When HgMn2Ti3 (space group No. 123) is calculated with r²SCAN, the E_f is -0.13 eV/atom. We ran r²SCAN on Gd4Na5Si4O16F (space group No. 82) (300 K) and found that its κ_L along a is 1.2 W m-1 K-1, its κ_L,b is 1.2 W m-1 K-1 and its lattice part of the thermal conductivity along c is 1.6 W m-1 K-1. We ran r²SCAN+U on Sr2CoB2O6 (space group No. 12) and found that its average Sr vibrational frequency ω_av is 141 1/cm, its average Co vibrational frequency ω_av is 199 1/cm, its average B vibrational frequency ω_av is 895 1/cm and its average O vibrational frequency ω_av is 465 1/cm. When O substituting for F (4-fold site) in Rb2KMnF6 (space group I4/m) (1 in 18) is calculated with TM, the M_tot per cell is 11 μ_B and the highest spin moment of any atom is 3.643 μ_B. We ran r²SCAN+rVV10 shifted to the HSE06 gap on C17H14O3 (space group No. 36) and found that its refractive index in the long-wavelength limit is 1.84, its clamped-ion dielectric permittivity ε(∞) is 3.39, its index of refraction at 589 nm is 1.91, its birefringence in the long-wavelength limit is 0.430, its birefringence Δn at 589 nm is 0.526 and its reciprocal dispersive power is 15. We ran optB88-vdW on LuSbI6 (space group No. 5) (biaxially strained by +2% in the (001) plane, cell otherwise fixed) and found that its strain energy E_s is 3.291 meV/atom and its mean in-plane stress (negative in compression) is 0.601 GPa. When NbYN2 (space group No. 194) is calculated with r²SCAN, the shear modulus G is 167 GPa and the elastic modulus (E) is 409 GPa. We ran r²SCAN on Zr2Ge2SbTe (space group P4/nmm) and found that its calculated density is 7.16 g/cm3, its energy above the lowest-energy combination of other phases is -2 meV/atom, its cohesive energy of the solid is 4.77 eV/atom and its DOS at E_F is 0.22 per eV per atom. We ran HSE06 on Pu2NaRbBr8 (space group No. 10) and found that its theoretical band gap is 3.44 eV. When ZrMoN (space group P4/nmm) is calculated with r²SCAN, the absorptive part of the interband relative permittivity at 3 eV is 19 and the absorptive part of the interband relative permittivity at 5 eV is 12. We ran PBEsol on BiSbO3 (space group No. 33) (+3% strain applied along the [100] axis) and found that its lowest optical-branch frequency at the BZ center (negative for an imaginary mode) is 33.41 1/cm, its direction-averaged optical dielectric constant is 5.707 and its n_avg (long-wavelength limit, mean over directions) is 2.389. We ran r²SCAN on CaCu5-type Fe5Y (space group No. 191) and found that its average Y vibrational frequency ω_av is 139 1/cm and its average Fe vibrational frequency ω_av is 185 1/cm.